First-principles data

OsCuAl2 (Cmme) by r²SCAN → magnetic moment per formula unit 0.00 μB
rock-salt MgSe (Fm-3m) by r2SCAN+rVV10 → magnetic moment per formula unit 0.00 μB